BiCsS₂ (space group R3m) | DFT (PBEsol) | unit cell volume (hexagonal axes): 356.3 Å³ | number of formula units Z: 3
CCr₂Fe₂ (space group P4/mmm) | vdW-DF (remark: doubtful) | unit cell volume (Z = 1): 53.44 Å³
BaCuFSe (space group P4/nmm) | DFT (PBE) | unit cell volume: 166.9 Å³ | number of formula units Z: 2
Fe₂LaO₆Sb (space group R32) | CHGNet 0.3.0 (machine-learned potential) | unit cell volume (hexagonal axes, Z = 3): 366.2 Å³ | volume per atom: 12.21 Å³
chalcopyrite GaAlAs2 (space group I-42d) | HSE06 hybrid DFT | unit cell volume: 366.9 Å³ | number of formula units Z: 4
C₇H₄IN (space group P2₁/c) | r²SCAN+rVV10 | unit cell volume (Z = 4): 683.3 Å³ | volume per atom: 13.14 Å³
As₂KRu₂ (space group I4/mmm) | r²SCAN+rVV10 | unit cell volume: 210.3 Å³ | number of formula units Z: 2 | volume per atom: 21.03 Å³
K2V2B2O7 (space group P-31c) | PBE+U | unit cell volume: 408.7 Å³ | number of atoms in the cell: 26 | volume per atom: 15.72 Å³
Bi4TeI (space group P-3m1) | r²SCAN+rVV10 | unit cell volume (12 atoms): 447.0 Å³
AuBa₂N (space group R3m) | B1WC | unit cell volume (hexagonal axes, Z = 3): 322.3 Å³ | volume per atom: 26.86 Å³
N₂RbScZn (space group P4̄m2) | DFT (PBE) | unit cell volume (5 atoms): 97.34 Å³ | volume per atom: 19.47 Å³
manganese antimony nitride (Mn₃SbN) (space group P4̄m2) | r2SCAN meta-GGA | unit cell volume: 74.45 Å³ | number of formula units Z: 1